* Sr₂ZnP₂ (Ibam), Hᵢ: r²SCAN+rVV10 with HSE06 band edges trap level Et − Ev (−1/+1) 0.86 eV, trap depth Ec − Et (−1/+1) 0.54 eV